Ba8BiP4 (space group C2/m, no. 12) by r2SCAN+rVV10 (remark: metallic, and in good metals electrons carry most of the heat) → longitudinal sound speed 2.59 km/s, transverse sound speed 1.25 km/s, mean sound speed 1.41 km/s, Debye temperature 115 K, minimum lattice thermal conductivity 0.21 W/(m K)
Ca2ScMoO6 (space group P2_1/c, no. 14), (0 0 1) facet, Ca2O2 termination above 2 O, from the bulk band edges by hybrid DFT (HSE06) → surface ionization energy 3.13 eV
Hf4AsPTe4 (space group C2/m, no. 12) by rev-vdW-DF2 → density of states within about 0.4 eV of the Fermi level 0.339 states/eV per atom
BaLaAlO4 (space group P2_12_12_1, no. 19), holes by HSE06 + SOC → highest power factor over relaxation time (300 K) 15 ×10¹⁰ W/(m K² s), highest power factor over relaxation time (600 K) 21 ×10¹⁰ W/(m K² s), highest power factor over relaxation time (900 K) 24 ×10¹⁰ W/(m K² s)